r2SCAN+U predicts that Nd₂NiMnO₆ double perovskite has an E_f of -2.80 eV atom⁻¹. r2SCAN+U gives MgCo₂SbO₆ [R3] (600 K) an upper cut-off frequency enclosing 50% of the integrated spectral thermal conductivity κ(ω) of 76 cm-1 and an upper cut-off frequency enclosing 90% of the integrated spectral thermal conductivity κ(ω) of 163 cm-1. r²SCAN gives Mg₂OS [Pmmn] an elastic stiffness constant C44 of 84.4 GPa, an elastic stiffness constant C55 of 35.7 GPa and an elastic stiffness constant C66 of 85.1 GPa. r2SCAN+rVV10 predicts that C6H8O6U [P-1] has an energy above the convex hull of 131 meV/atom, a cohesive energy of 5.20 eV atom⁻¹, a density of 3.21 g/cc and a SOC-corrected formation energy of -1.012 eV atom⁻¹. r2SCAN and r2SCAN+rVV10 predicts that ordered SnSe₀.₂₅S₀.₇₅ [Pm] (remark: signs depend on the cell's orientation) has an electronic term of the EO tensor element r33 of 0.35 pm/V, an electronic term of the EO tensor element r11 of -0.18 pm/V, an electronic term of the EO tensor element r62 of -0.29 pm/V, an electronic term of the EO tensor element r21 of -0.25 pm/V, an electronic term of the EO tensor element r13 of -0.06 pm/V and an electronic term of the EO tensor element r23 of -0.13 pm/V. r²SCAN gives MgZrZn₄ [P6/mmm] a σ_abs/V for a small spherical nanoparticle in water at λ = 400–700 nm of 13 μm²/μm³ and a σ_abs/V for a small spherical nanoparticle in water at λ = 700–1350 nm of 7.5 μm²/μm³. r2SCAN+rVV10 predicts that a FeSi₂(201)/TiO₂(100) [P4₂/mnm] stack has a work per unit area to separate the interface into two free surfaces of 1.26 J m⁻², a shortest distance across the interface of 1.66 Å and an interfacial dipole energy of -0.707 eV. r2SCAN+U predicts that Tutton salt Tl₂Ni(SO₄)₂·6H₂O has a net magnetization of 0.06 μB/atom. r2SCAN+rVV10 predicts that Ba(O₂)F₃ [P1̄] has a maximum phonon frequency of 1671 cm-1, an ω_LO,max at Γ of 1671 cm-1, a DOS-weighted average phonon frequency ω_av of 268 cm-1, a Debye temp. (from avg. phonon frequency) of 513 K, a largest frequency gap in the phonon band structure of 1123 cm-1 and a zero-point energy (ZPE) of 49.8 meV/atom. r²SCAN gives Rb2Ca2UO6 [C2/m] a main component V_zz of the EFG tensor at Rb of -9.07 ×10²¹ V/m², a quadrupole asymmetry parameter for rubidium of 0.29, a Rb quadrupolar coupling magnitude of 29.3 MHz, a highest pure quadrupole resonance frequency of rubidium of 14.8 MHz, a main component V_zz of the EFG tensor at Ca of 3.44 ×10²¹ V/m² and a quadrupole asymmetry parameter for calcium of 0.10. r²SCAN predicts that CaYCo [Cmcm] has a rigidity modulus of 19.7 GPa, a Young's modulus of 49.2 GPa, a Poisson's ratio of 0.25, a density of 3.66 g/cc, an incompressibility K of 30.5 GPa and a universal anisotropy index A^U of 1.1. r²SCAN predicts that Sc₅Ge₃ [P6₃/mcm] (600 K) has a cubic anharmonic force as a percentage of the harmonic force at classical thermal displacements of 21, a 4ph percentage of the scattering rate of heat-carrying modes of 14 and a tunnelling contribution as a percentage of thermal conductivity of 10. r²SCAN gives Ti₄GaP [P4/mcc] an E_f of -0.73 eV atom⁻¹. r2SCAN+rVV10 gives C₁₇H₁₄BrMnN₂O₄S [P1̄] an average net Bader charge per Br atom of -0.58 e. r²SCAN predicts that ScCo₂NiC [P4/mmm] has a g(E_F) of 0.33 per eV per atom. r²SCAN predicts that ordered Sr₀.₅Ca₀.₅RuGe [P4mm] has an interband ε_2 at 0.5 eV of 1.5, an interband ε_2 at 0.75 eV of 12, an interband ε_2 at 1 eV of 41, an interband ε_2 at 1.25 eV of 26, an interband ε_2 at 1.5 eV of 22 and an interband ε_2 at 2 eV of 14.